Formula  Symmetry  Case  Functional  Remark  Result
Al4CuPt2  R-3m, no. 166  -  r2SCAN  -  crystallographic density Dx 8.821 g/cm³; mean distance to the closest neighbouring atom 2.541 angstrom; lattice constant a 4.222 angstrom; lattice parameter c 20.55 angstrom; mean distance d_avg of the 11 nearest atoms from the Pt site 2.686 angstrom
C4GaTi8  I4/m, no. 87  (1 1 0)-oriented surface, Ti-terminated, with C, Ti and Ti beneath  r2SCAN  -  WF 2.95 eV
MgNaO6WY  P2_1, no. 4  mobile electrons  HSE06 with spin–orbit coupling  The electrons are so heavy that they may hop rather than move in bands, which the calculation assumes  Seebeck coefficient (1e+18 cm⁻³ doping, 600 K) -787 uV/K; Seebeck coefficient (1e+19 cm⁻³ doping, 600 K) -588 uV/K; Seebeck coefficient (1e+20 cm⁻³ doping, 600 K) -391 uV/K; Seebeck coefficient (1e+21 cm⁻³ doping, 600 K) -200 uV/K
C5Si2Ti2W  P3m1, no. 156  -  LDA  doubtful: it includes the strain energy of another functional's geometry  formation enthalpy 0.08 eV/atom
4H-CSi  P6_3mc, no. 186  Co-for-Si substitution, on the 2b lattice site, (x, y, z) = (1/3, 2/3, 0.25)  r²SCAN with HSE06 band edges  -  zero-phonon line for hole capture in charge state -1 1.73 eV; relaxation energy E_rel (hole capture, initial charge -1) 0.28 eV; average vibrational quantum for hole capture by a center of charge -1 82 meV; Huang–Rhys factor (lower bound) for hole capture in the -1 charge state 3.5; classical barrier for nonradiative hole capture in charge state -1 1.85 eV; peak emission energy Eem for hole capture at charge -1 (if radiative) 1.44 eV
CuPd2Zn6  P6/mmm, no. 191  -  r2SCAN  -  λ at the reflectance dip 430 nm; reflectance at the dip 47 %
amorphous TiO2  -  Y on Ti's site  HSE06  this method failed its lab check; a learned potential made the glass  site-to-site standard deviation of the ε(0/-1) transition level relative to the valence band maximum 0.09 eV
AcCoKO4  P2_1/m, no. 11  -  HSE06  -  computed band gap 3.17 eV
Br6K2NpRb  P2_1/c, no. 14  -  r²SCAN+U  -  magnetic moment per atom 0.40 Bohr magnetons per atom
AlPd14Si  P4/mmm, no. 123  -  r2SCAN  -  volume 14.6 Å3/atom
CeCl4I2K2  C2/m, no. 12  -  r²SCAN+rVV10  -  computed direct band gap with SOC 1.01 eV
Cl4FeRb2  I4/mmm, no. 139  -  r²SCAN+U+rVV10  -  in-plane (ab) electron effective mass 2.4 m0
ordered K0.5Li0.5GaS2  I-4, no. 82  -  r2SCAN  -  softest optical mode frequency at q = 0 (negative if unstable) 87.62 cm⁻¹; orientationally averaged electronic relative permittivity εr,∞ 4.439; n∞ (orientational average) 2.107; birefringence Δn (ne − no) -0.053
Al2Ge2La  I4/mmm, no. 139  -  r2SCAN  -  crystallographic density Dx 5.448 g/cm³; mean distance to the closest neighbouring atom 2.718 angstrom; lattice constant a 4.102 angstrom; lattice parameter c 12.25 angstrom; mean distance d_avg of the 5 nearest atoms from the Ge site 2.663 angstrom
Mg2InPN4  Pmn21  -  r2SCAN  signs depend on the cell's orientation  lattice contribution to the linear electro-optic coefficient r33 -1.22 pm/V; lattice contribution to the linear electro-optic coefficient r23 0.70 pm/V; lattice contribution to the linear electro-optic coefficient r42 0.42 pm/V; lattice contribution to the linear electro-optic coefficient r51 0.34 pm/V; lattice contribution to the linear electro-optic coefficient r13 0.64 pm/V
Na2PuGeSe4  P2/m  -  r²SCAN+rVV10  -  formation energy relative to the convex hull 74 meV atom⁻¹; cohesive energy Ec 3.79 eV/atom; crystallographic density Dx 5.70 g/cm³; formation energy with SOC -1.189 eV/atom